r2SCAN meta-GGA run on BiSc5Se4 (Immm), (010) face finished: γ_surf = 0.46 J/m2
r²SCAN+DMFT at 600 K with a fixed double counting, paramagnetic run on Ti2ZnN (Cmcm) finished: PM-state E_gap (DMFT) = 0.0 eV, effective mass enhancement from dynamical mean-field theory = 1.20, γ per formula unit (DMFT) = 5.3 mJ/(mol K²), maximum DMFT instantaneous local moment √⟨m_z²⟩ = 1.61 Bohr magnetons, largest long-lived local moment along one axis in paramagnetic DMFT = 0.10 Bohr magnetons
DFT (PBEsol) run on ferroelectric LiTaO3 (R3c), +0.8% biaxial strain in the (10-10) plane finished: softest optical mode frequency at q = 0 (negative if unstable) = 136.8 cm^-1, one-third of the trace of the high-frequency dielectric tensor = 5.079, n_∞ (orientational average) = 2.254; vs experiment: unstrained LiTaO3 (R3c): electronic permittivity 4.497 (single crystal, in the basal plane, 300 K, polarized infrared reflectivity); unstrained LiTaO3 (trigonal, R3c): refractive index 2.176 (at 633 nm)
r2SCAN meta-GGA run on Y2MnRu3 (R-3m) finished: unscreened free-electron (Drude) plasma energy = 3.75 eV, smallest principal Drude plasma energy ħω_p = 2.25 eV, position of the lowest plasmon resonance = 9.62 eV, quasi-static Q_LSPR (−ε_1/ε_2) at 633 nm = 0.28, percentage of solar radiation absorbed by an opaque slab = 35 %, luminous transmittance T_lum for a 10 nm thin film = 18 %
PET-OMat-S (machine-learned potential) run on WIr5Al4 (P4/mmm) finished: softest optical mode frequency at q = 0 (negative if unstable) = 58.00 cm^-1
r2SCAN meta-GGA run on LaMgIn (Imma) finished: zz component of the La electric-field-gradient tensor in its principal axis system = 9.48 ×10²¹ V/m², La quadrupolar asymmetry parameter η_Q = 0.92, abs(C_Q) for La = 47.2 MHz, highest NQR transition frequency for La = 9.20 MHz, zz component of the Mg electric-field-gradient tensor in its principal axis system = 0.59 ×10²¹ V/m², Mg quadrupolar asymmetry parameter η_Q = 0.50
r2SCAN meta-GGA run on TiVMn2As4 (P2/m) finished: net magnetic moment μ = 1.20 μ_B/atom
r2SCAN meta-GGA run on RbPdRu2O8 (C2/m) finished: average electron effective mass = 2.10 m0
r²SCAN+rVV10 run on Rb3KIn2I6 (C2/m) finished: energy above the convex hull = 31 meV/atom, E_coh per atom = 2.73 eV/atom, theoretical density = 3.93 g cm⁻³, E_form (SOC) = -1.265 eV/atom
HSE06 with spin–orbit coupling run on La3YO6 (Ia-3), p-type transport finished: absolute Seebeck coefficient S(T = 600 K) at doping level N = 1e+18 cm⁻³ = 681 μV/K, absolute Seebeck coefficient S(T = 600 K) at doping level N = 1e+19 cm⁻³ = 483 μV/K, absolute Seebeck coefficient S(T = 600 K) at doping level N = 1e+20 cm⁻³ = 290 μV/K, absolute Seebeck coefficient S(T = 600 K) at doping level N = 1e+21 cm⁻³ = 124 μV/K
r2SCAN meta-GGA run on Ba6Cu2Nb5O21 (P2/m) finished: formation energy per atom = -2.82 eV/atom
r2SCAN meta-GGA run on MgNb2V2O8 (C2) finished: magnetic transition temperature from mean-field theory (MFT) = 354 K, Weiss constant θ = -385 K, bandwidth of the spin-wave dispersion = 63 meV, largest spin-wave velocity = 23 km/s, slowest magnon speed = 1.2 km/s
r²SCAN+U run on V3O5F (P21) finished: formation energy per atom = -2.60 eV/atom
r²SCAN shifted to the HSE06 gap run on Ba2UO2(PO4)2 (P-1) finished: long-wavelength index of refraction = 1.72, electronic dielectric constant = 2.96, refractive index at 589 nm = 1.75, birefringence in the long-wavelength limit = 0.072, optical birefringence at 589 nm = 0.067, V-number = 39
r2SCAN meta-GGA run on Sr2IrPtN (P4/mmm) finished: mean Bader atomic volume of strontium = 17.8 Å^3, mean Bader atomic volume of iridium = 25.4 Å^3, mean Bader atomic volume of platinum = 34.6 Å^3, mean Bader atomic volume of nitrogen = 12.0 Å^3
r2SCAN meta-GGA run on Rb2NaGaI4 (P2/m), P = 1 GPa finished: volume = 39.9 A^3/atom